Simulation summary

Task: estimate the HSE result for Be2O3Sr3Te2 (space group R32).
Answer: unit cell volume (hexagonal axes, 30 atoms) 680.7 Å³

Q: What does PET-MAD-S 1.6 (machine-learned potential) give for IrSi3Sr (space group Fmm2)?
A: The volume of the conventional unit cell is 365.4 Å³ and the number of atoms in the cell is 20.

Q: What does rSCAN give for NiPt (space group Pm-3m)?
A: The cell volume (Z = 1) is 25.90 Å³.

Q: What does r²SCAN give for Mo3NbRe4 (space group Im-3m)?
A: The unit cell volume (16 atoms) is 247.5 Å³.

Task: estimate the r²SCAN result for N2OZr2 (space group Pnma).
Answer: cell volume (20 atoms) 225.8 Å³

Task: estimate the GGA-PBE result for MoNbSi8Ti4W2 (space group Amm2).
Answer: unit cell volume 480.1 Å³ and number of formula units Z 2

Q: What does r²SCAN give for AuPdY2 (space group Amm2)?
A: The unit-cell volume (8 atoms) is 184.9 Å³.

Task: estimate the LDA result for Zn3WN4 (space group I-42m).
Answer: conventional cell volume 188.4 Å³ and number of atoms in the cell 16

Q: What does HSE give for CuFeO2 (space group I-4m2)?
A: The volume of the unit cell is 114.3 Å³ and the number of atoms in the cell is 8.

Task: estimate the r2SCAN+U result for Br6LaPuRb (space group P-31c).
Answer: unit cell volume 760.3 Å³ and number of atoms in the cell 18

Task: estimate the r²SCAN result for KCa2W2ReO12 (space group C2/c).
Answer: unit cell volume 1006 Å³ and number of atoms in the cell 72

Task: estimate the rev-vdW-DF2 result for vacancy-ordered double perovskite Cs2SnBr6 (space group Fm-3m).
Answer: unit cell volume (36 atoms) 1267 Å³